formula, space group, theory, remark, magnetic moment per formula unit [μB]
lanthanum gallium oxide (LaGa3O3), "P-3, No. 147", r2SCAN, -, 0.00
SrMgVO4, I4mm, PBEsol, another spin order may be lower, 0.85
copper chromium titanium telluride (CuCrTiTe4), "Ima2, No. 46", BLYP, another spin order may be lower, 2.98
intermetallic Sm2CuIn3, "P3m1, No. 156", r2SCAN, 4f moments left out, 0.00
strontium bismuth ruthenium oxide (Sr2Bi3RuO12), "P-1, No. 2", r2SCAN, -, 0.00
Sn5Be8Se10Cl16, "P-1, No. 2", r2SCAN, -, 0.00
intermetallic Ti3Ni2, "Pmmm, No. 47", r2SCAN, -, 0.00
KYO4C, "P-6m2, No. 187", r2SCAN, -, 0.00
GaGe3O6, "Pmn21, No. 31", r2SCAN, -, 0.00
sodium gadolinium oxide (NaGdO2), "R-3m, No. 166", r2SCAN, other calculations of this phase find no net moment, 7.0
indium aluminum nitride (In2AlN3), "Cmc21, No. 36", r2SCAN, -, 0.00
hafnium manganese silicide (Hf2MnSi2), "P4/mbm, No. 127", r2SCAN, -, 2.61
RbKSe3, Cmc21, r2SCAN, -, 0.00
TaCu3Se2S2, "Cmm2, No. 35", HSEsol, -, 0.00
Sc3Co6Cd2In, C2/m, rev-vdW-DF2, another spin order may be lower, 0.66
Sr3MnO4, Pmmm, r2SCAN, the magnetic order is undecided, 0.00
MnFeCo3PtNi2, P2/m, HSE12, another spin order may be lower, 15.12
indium gallium uranium bromide (InGa2UBr8), "P2/m, No. 10", r2SCAN+rVV10, -, 3.0
lanthanum bismuth telluride (LaBiTe), "P4/nmm, No. 129", r2SCAN, -, 0.00
intermetallic Mn4NiAl5, "P4/mmm, No. 123", v2-sregTM, other calculations of this phase find no net moment, 9.64
intermetallic Sc5Ru, "Cmmm, No. 65", r2SCAN, -, 0.00
thallium holmium tungsten oxide (TlHoW2O8), "C2/c, No. 15", r2SCAN, 4f moments left out, 0.00
intermetallic BaAg5, "P6/mmm, No. 191", r2SCAN+rVV10, -, 0.00
PtZnTeO6, "P312, No. 149", r2SCAN, -, 0.00
ferric selenite, "P63/m, No. 176", r2SCAN+D4, in its own antiferromagnetic order, 0.00
bismuth ruthenium iron oxide (Bi2RuFeO6), "P4/mmm, No. 123", LDA+SOC, another spin order may be lower, 5.25
scandium nickel fluoride (ScNiF6), "R-3, No. 148", PBEsol, other calculations of this phase find no net moment, 1.00
copper molybdate, "C2/c, No. 15", vdW-DF, -, 0.90
zinc tin telluride (ZnSnTe5), "I-4, No. 82", r2SCAN+rVV10, -, 0.00
bismuth aluminum oxide (BiAlO4), "I41md, No. 109", r2SCAN, -, 0.00
spinel manganese ferrite, -, rev-vdW-DF2, -, 5.00
IrAuF6, R-3, r2SCAN, another spin order may be lower, 2.0